We ran DFT (r2SCAN) on MgTi3CN3 in Pm-3m and found that its volume of the conventional unit cell (Z = 1) is 77.12 Å³.
When V2IrNi2Si4 in P3m1 is calculated with DFT (LDA), the volume of the conventional unit cell (9 atoms) is 123.9 Å³ and the volume per atom is 13.77 Å³.
When LuInTeSe in Cm is calculated with hybrid DFT (HSE06), the volume of the conventional unit cell is 766.3 Å³, the number of atoms in the cell is 24 and the volume per atom is 31.93 Å³.
When ZrP2O6F2 in P-3m1 is calculated with HSE06+D3, the volume of the conventional unit cell is 154.3 Å³, the number of atoms in the cell is 11 and the volume per atom is 14.02 Å³.
When Rb2CaPbBr6 in C2/m is calculated with r2SCAN+rVV10, the volume of the conventional unit cell (Z = 2) is 685.8 Å³ and the volume per atom is 34.29 Å³.
We ran DFT (r2SCAN) on W2Os4GaSb in P4/mmm and found that its volume of the conventional unit cell (Z = 1) is 121.8 Å³.
We ran r2SCAN+rVV10 on IrBi4 in I4_1/a and found that its volume of the conventional unit cell is 562.2 Å³ and its number of formula units Z is 4.
We ran DFT-PBEsol on zincblende SnC in F-43m and found that its volume of the conventional unit cell (Z = 4) is 127.7 Å³.
We ran DFT-PBE on LuRh3B in Pm-3m and found that its volume of the conventional unit cell is 72.60 Å³, its number of formula units Z is 1 and its volume per atom is 14.52 Å³.
We ran revTPSS on CoRu3 in P6_3/mmc and found that its volume of the conventional unit cell (8 atoms) is 100.2 Å³.
We ran PET-OMat-S (machine-learned potential) on Sr2GaSiP in P2_1/m and found that its volume of the conventional unit cell (Z = 2) is 284.5 Å³ and its volume per atom is 28.45 Å³.
We ran DFT-PBEsol on MnAl2TiO6 in R3 and found that its volume of the conventional unit cell (hexagonal axes, Z = 3) is 286.6 Å³.